Computed values

Q: What does r²SCAN give for Ba2CaAuO6 [Fm-3m]?
A: The highest O NQR frequency is 2.47 MHz.